| Compound | Symmetry | Theory | Hole Fröhlich coupling constant | Frohlich parameter (electron) |
|---|---|---|---|---|
| Ag<sub>2</sub>In<sub>2</sub>STe<sub>3</sub> | C2, no. 5 | r2SCAN | 0.40 | 0.20 |